Simulation summary

Compound & Space group & Case & Theory & Remark & Result \\
\hline
zinc-blende boron nitride & #216 & Cuᵢ diffusion, singly positive & DFT (r2SCAN) & - & three-dimensional migration energy 0.52 eV \\
θ-aluminum(III) oxide & - & Nᵢ diffusion, singly negative & CCSD(T) embedded in RPA+ & this method missed its lab check & E_m along [0 1 0] 1.02 eV \\